Calculated properties

Task: estimate the GGA-PBEsol result for orthorhombic Tl<sub>3</sub>Ti<sub>2</sub>Ta<sub>3</sub> (space group No. 38).
Answer: conventional cell volume 298.9 Å³ and number of formula units Z 2

Q: What does HSE06+D3(BJ) give for tetragonal CoFeS<sub>2</sub> (space group No. 115)?
A: The conventional cell volume is 57.58 Å³ and the number of formula units Z is 1.

Q: What does GGA-PBEsol give for MgAg$_2$SiTe$_4$ (space group I$\bar{4}$2m)?
A: The conventional cell volume is 487.1 Å³ and the number of atoms in the cell is 16.

Q: What does GGA-PBEsol give for tetragonal NiPdSi<sub>4</sub> (space group No. 123)?
A: The conventional cell volume (Z = 1) is 86.53 Å³.

Task: estimate the GGA-PBEsol result for trigonal Ti<sub>2</sub>ZrCa<sub>3</sub>O<sub>9</sub> (space group No. 164).
Answer: conventional cell volume (Z = 1) 183.9 Å³

Q: What does HSEsol give for WPtNi (space group I4mm)?
A: The conventional cell volume is 80.07 Å³ and the number of atoms in the cell is 6.

Q: What does PET-OMat-S (machine-learned potential) give for orthorhombic ZnTe (space group No. 59)?
A: The conventional cell volume is 387.7 Å³ and the number of formula units Z is 6.

Q: What does r²SCAN give for cubic Al<sub>4</sub>Cu<sub>9</sub> (space group No. 215)?
A: The conventional cell volume (Z = 4) is 641.2 Å³ and the volume per atom is 12.33 Å³.

Q: What does MACE-MPA-0+D3(BJ) (machine-learned potential) give for tetragonal CSe<sub>2</sub> (space group No. 136)?
A: The conventional cell volume is 175.6 Å³, the number of formula units Z is 2 and the volume per atom is 29.26 Å³.

Task: estimate the N12 result for AgCu7 (space group Fm-3m).
Answer: conventional cell volume 396.1 Å³ and number of atoms in the cell 32

Task: estimate the LDA result for monoclinic Ni<sub>2</sub>Rh<sub>3</sub> (space group No. 12).
Answer: conventional cell volume (Z = 2) 120.7 Å³

Q: What does GFN1-xTB (tight binding) give for hexagonal-diamond Ge?
A: The conventional cell volume is 97.36 Å³ and the number of atoms in the cell is 4.

Task: estimate the GGA-PBEsol result for trigonal HgMg<sub>2</sub>SeTe<sub>2</sub> (space group No. 156).
Answer: conventional cell volume (Z = 1) 188.6 Å³

Q: What does SG4 give for tetragonal Ag<sub>2</sub>ScMg (space group No. 123)?
A: The conventional cell volume is 74.77 Å³ and the number of formula units Z is 1.

Task: estimate the AM05 result for tetragonal SrLi<sub>2</sub>GeSe<sub>4</sub> (space group No. 121).
Answer: conventional cell volume 384.2 Å³ and number of formula units Z 2

Task: estimate the r²SCAN result for ScNi4P2 (space group P42/mnm).
Answer: conventional cell volume (Z = 2) 168.3 Å³

Task: estimate the HSE06 result for hexagonal TiSiO<sub>4</sub> (space group No. 186).
Answer: conventional cell volume (12 atoms) 243.6 Å³

Q: What does r²SCAN give for Pb6SSe3Te2 (space group P3m1)?
A: The conventional cell volume is 368.3 Å³ and the number of atoms in the cell is 12.

Task: estimate the PBE+D3 result for rhombohedral Sn<sub>2</sub>MgCdO<sub>6</sub> (space group No. 146).
Answer: conventional cell volume (hexagonal axes) 371.6 Å³, number of atoms in the cell 30 and volume per atom 12.39 Å³

Task: estimate the HSE06 result for rhombohedral RhNaSe<sub>2</sub> (space group No. 160).
Answer: conventional cell volume (hexagonal axes, Z = 3) 246.8 Å³ and volume per atom 20.56 Å³

Q: What does r²SCAN give for orthorhombic Ga<sub>2</sub>SrSi<sub>2</sub>O<sub>8</sub> (space group No. 62)?
A: The conventional cell volume (Z = 4) is 727.0 Å³.

Q: What does PET-MAD-S 1.6 (machine-learned potential) give for GaAl3PSb3 (space group Amm2)?
A: The conventional cell volume is 430.0 Å³ and the number of formula units Z is 2.

Q: What does PET-MAD-S 1.6 (machine-learned potential) give for tetragonal Nb<sub>2</sub>O<sub>5</sub> (space group No. 139)?
A: The conventional cell volume (Z = 2) is 263.2 Å³ and the volume per atom is 18.80 Å³.

Task: estimate the GGA-PBE result for triclinic Sr<sub>5</sub>Sb<sub>2</sub>PO<sub>12</sub> (space group No. 2).
Answer: conventional cell volume (Z = 1) 282.4 Å³